Computed values

According to r²SCAN+D3(BJ), C8H18N2Te4 [C2/m, #12] (+1.5% biaxial strain in the (100) plane) has a longest H bond length in the first coordination shell of 1.096 Å.